Computed values

Calculations on NiCoGe (I4mm) with hybrid DFT (HSE06) (remark: doubtful: it relaxed to a cell whose proportions differ from the given one's by over 8%; another spin order may be lower) yield a magnetic moment of 2.12 μB/formula unit.
With DFT (r2SCAN), we obtain for trigonal Al3NiCo2 (P-3m1, #164) a magnetic moment of 1.58 μB/formula unit.
Calculations on tetragonal CdLi8 (I4/mmm, #139) with DFT (r2SCAN) yield a magnetic moment of 0.00 μB/formula unit.
Calculations on orthorhombic AgLuEuTe3 (Cmcm, #63) with r2SCAN+rVV10 (remark: the magnetic order is undecided) yield a magnetic moment of 7.00 μB/formula unit.
Calculations on orthorhombic Ta3Hg2S6 (Amm2, #38) with r2SCAN+rVV10 yield a magnetic moment of 0.00 μB/formula unit.
With r2SCAN+U, we obtain for monoclinic PtCuLa2O6 (C2/m, #12) a magnetic moment of 0.00 μB/formula unit.
Calculations on Mg3NiMn2O6 (P-3m1) with r2SCAN+U yield a magnetic moment of 0.00 μB/formula unit.
Calculations on C15 Ru2La (Fd-3m, #227) with DFT (LDA) yield a magnetic moment of 0.00 μB/formula unit.
Calculations on β-sulfate of potash with DFT (r2SCAN) yield a magnetic moment of 0.00 μB/formula unit.
With DFT (r2SCAN), we obtain for BaSr2TiO5 (P4/mmm) a magnetic moment of 0.00 μB/formula unit.
Calculations on rhombohedral V3Bi2Cs3O12 (R-3c, #167) with DFT (r2SCAN) yield a magnetic moment of 0.00 μB/formula unit.
With r2SCAN+rVV10, we obtain for TlBO3 (Pnma) a magnetic moment of 0.00 μB/formula unit.